Computed values

Crystal, Space group, Method, Vibrational entropy (50 K) [J/(mol K)], Vibrational entropy (100 K) [J/(mol K)], Vibrational entropy (200 K) [J/(mol K)], Vibrational entropy (298 K) [J/(mol K)], Vibrational entropy (600 K) [J/(mol K)], Vibrational entropy (1000 K) [J/(mol K)], experiment
Mo1 O3 Y1, Pnma, r2SCAN+U, 7.0, 26.0, 67.5, 103.5, 180.0, 241.0, -
Hg2 I1 K1 O2, P6222, r2SCAN+rVV10, 57.0, 114.0, 189.6, 240.0, 337.2, 411.6, -
Cl1 Cu1 Hg1 Se1, Pbam, r2SCAN, 38.8, 82.0, 140.8, 178.4, 246.4, 297.2, -
Ga1 Mn1 O6 Te1, C2/c, r2SCAN+U, 6.3, 28.8, 88.2, 145.8, 276.3, 385.2, -
SrBi2SnS6, R3, r2SCAN+rVV10, 57, 142, 275, 366, 534, 660, -
BaSeS2, P-421m, r2SCAN+rVV10, 19.2, 54.4, 107.6, 143.6, 210.8, 261.2, -
weberite-type Gd3NbO7, C2221, r2SCAN, 21, 70, 168, 250, 419, 554, -
hexagonal Mn5Si3, P63/mcm, r2SCAN, 8.0, 43.2, 125.6, 191.2, 320.8, 420.0, "standard entropy = 57 cal/(mol K) (D88, 298 K)"